Calculated properties

Zn4Ag2Cu3 in No. 12 | r²SCAN | plasma energy 8.90 eV | √⟨v_F²⟩ 12.6 ×10⁵ m/s | ρ0λ product 8.06 ×10⁻¹⁶ Ω m² | minimum plasma energy ħω_p 8.44 eV | largest intraband plasma frequency 9.41 eV | best-axis ρλ 7.42 ×10⁻¹⁶ Ω m²
Rb2PoCl4 in I4/mmm | r²SCAN+rVV10 shifted to the HSE06 gap | long-wavelength refractive index 1.83 | clamped-ion dielectric permittivity ε(∞) 3.34 | real part of the complex refractive index at 589 nm 1.88 | Δn(λ → ∞) 0.274 | birefringence at 589 nm 0.313 | Abbe coefficient 20
Rb3CaP2O8 in No. 12 | r²SCAN | average volume per atom 16.1 Å³ per atom
Bi3Ag25O18 in No. 147, F(O), Wyckoff 6g, x = 0.16, y = 0.46, z = 0.06, equilibrium with the decomposition phases | r²SCAN with HSE06 band edges (remark: further charges may be stable) | formation energy ΔEf with the Fermi level at the center of the bandgap 0.26 eV
ScPrGe in No. 139 | r²SCAN | optical reflectivity R at 450 nm 46 % | optical reflectivity R at 550 nm 46 % | optical reflectivity R at 633 nm 50 % | optical reflectivity R at 650 nm 50 %
Ru4BaB4 in No. 86 | r²SCAN | absorption cross section per unit volume of a small sphere in water from 400 to 700 nm 12 μm²/μm³ | absorption cross section per unit volume of a small sphere in water from 700 to 1350 nm 4.7 μm²/μm³
Yb3Ni6Si2 in Im-3m | r²SCAN | Yb-5d N(EF) per eV per Yb atom 0.30 | Yb-4f N(EF) per eV per Yb atom 2.77 | Ni-3d N(EF) per eV per Ni atom 0.33 | Si-3p N(EF) per eV per Si atom 0.33
Ag3SbSe2S2 in No. 5, Sb-site vanadium, under the most favorable growth conditions for the defect | r²SCAN+rVV10 with HSE06 band edges | formation energy ΔEf with the Fermi level at the center of the bandgap 0.39 eV
Ba3BN3 in No. 123 | r²SCAN | me* (∥ ab) 0.33 m_0 | me* along c 1.4 m_0
CaCN2(10-14) slab in No. 166, terminated by N over CaC | r²SCAN | N surface-atom displacement along the outward normal, referenced to the slab center -0.27 Å
BiPd2Sr in No. 59 | r²SCAN+rVV10 | shear modulus of elasticity 17.3 GPa | elastic modulus 46.5 GPa | Poisson's ratio 0.34 | calculated density 8.83 g cm⁻³ | bulk modulus 48.1 GPa | universal anisotropy index (5G_V/GR + KV/KR − 6) 1.3
4H-SiC, H(C), on the 2a site, fractional coordinates 0, 0, 0.19 | HSE06 | dFC (hole capture, initial charge state 0) 0.42 eV | average phonon energy ⟨ħω⟩ for hole trapping at a defect of charge 0 80 meV | lower bound on the Huang–Rhys factor S for hole capture in charge state 0 5.2 | classical energy barrier for hole capture by multiphonon emission at charge 0 1.48 eV | emission maximum assuming radiative hole capture by a center of charge 0 1.57 eV | emission FWHM at room temperature for hole capture in charge state 0 0.45 eV
PdMg4Sr in No. 51 | r²SCAN | zz component of the Sr electric-field-gradient tensor in its principal axis system 2.79 ×10²¹ V/m² | EFG asymmetry (Sr) 0.61 | magnitude of e²qQ/h at the Sr site 20.6 MHz | highest-frequency Sr NQR line 3.33 MHz | zz component of the Pd electric-field-gradient tensor in its principal axis system -3.17 ×10²¹ V/m² | EFG asymmetry (Pd) 0.74
CdPH in No. 40 | r²SCAN | distance to the convex hull 20 meV atom⁻¹ | E_coh 2.36 eV/atom | calculated density 4.33 g cm⁻³
melilite-type ZnSr2Si2O7, conduction-band electrons | HSE06 + spin-orbit coupling | Seebeck coefficient α for a doping density of 1e+18/cm³ at room temperature -389 μV K⁻¹ | Seebeck coefficient α for a doping density of 1e+19/cm³ at room temperature -199 μV K⁻¹ | Seebeck coefficient α for a doping density of 1e+20/cm³ at room temperature -61 μV K⁻¹
NbMnTe4 in No. 10 | r²SCAN+rVV10 | mean net atomic charge of Mn from Bader analysis 0.88 e | mean net atomic charge of Nb from Bader analysis 1.31 e | mean net atomic charge of Te from Bader analysis -0.55 e
UNaKF6 in No. 147 | r²SCAN+U | nearest-neighbour U–F distance 2.23 Å | nearest-neighbour Na–F distance 2.26 Å | nearest-neighbour K–F distance 2.67 Å
Sc3Ga in Pm-3m | r²SCAN | density of states within about 0.2 eV of the Fermi energy 1.663 states/eV per atom | average vF 2.012 10⁵ m/s | ΔE (vs. P63/mmc phase) 24.70 meV atom⁻¹
ZnCaSr in No. 129 | r²SCAN | calculated density 3.17 g cm⁻³ | E_compound − E_competing phases 27 meV atom⁻¹ | E_coh 1.92 eV/atom | density of states at the Fermi energy 0.85 per eV per atom
MoCs2Cl4F2 in No. 12 | r²SCAN+U+rVV10 | nearest-neighbour Mo–F distance 1.93 Å | nearest-neighbour Mo–Cl distance 2.39 Å | nearest-neighbour Cs–F distance 3.14 Å
Ga2Hg2I7 in No. 1 | r²SCAN+rVV10 | density of states at the Fermi level with spin-orbit coupling 0.22 per eV per atom
CrNb2Ti in No. 123, same cell size and shape as TiV2Cr | HSE06 (remark: without LO-TO splitting) | highest optical phonon frequency at Γ 350 cm-1
Al3ZnAg3 in No. 160 | r²SCAN | bare Drude plasma energy 6.63 eV | minimum unscreened plasma energy over polarizations 6.44 eV | lowest volume plasmon energy Ep 12.83 eV | Q_LSP (−ε′/ε″) at 633 nm 0.58 | total solar absorptance of an opaque surface 28 % | light transmittance τv of a 10 nm layer 13 %
ordered Mg0.75Hg0.25Te in No. 65 | SevenNet-l3i5 (machine-learned potential) | minimum optical phonon frequency ω_min at the Γ point (imaginary modes negative) 14.13 cm-1
Sc4Ni5Al in P4/mmm | r²SCAN | Re(ε) at 633 nm -0.72 | ε″(633 nm) 9.2
SnBeN2 in No. 33 | r²SCAN | shear modulus of elasticity 104 GPa | elastic modulus 258 GPa | Poisson's ratio 0.25 | calculated density 5.91 g cm⁻³ | bulk modulus 169 GPa | universal anisotropy index (5G_V/GR + KV/KR − 6) 0.06
AuS in No. 14 | TPSS | calculated min. direct gap 0.589 eV
V2WS2Se4 in No. 156 | HSE06+D3(BJ) | calculated bandgap energy 0.72 eV
PbHg2ZnS4 in I-42m | HSE06 (remark: without LO-TO splitting) | highest optical phonon frequency at Γ 296 cm-1
Zn4Au4La3 in No. 71 | r²SCAN | bulk modulus B0 82 GPa
Ir3Se2Te4 in No. 12, ε_[100] = +1.5%, uniaxial | PBEsol | density of states within about 0.2 eV of the Fermi energy 0.173 states/eV per atom | strain energy 2.647 meV atom⁻¹ | σ_uniaxial (tensile > 0) 2.599 GPa
Mg23Ce6Si in No. 225 | r²SCAN | ε2^inter(0.5 eV) 91 | ε2^inter(0.75 eV) 79 | ε2^inter(1 eV) 49 | ε2^inter(1.25 eV) 36 | ε2^inter(1.5 eV) 29 | ε2^inter(2 eV) 17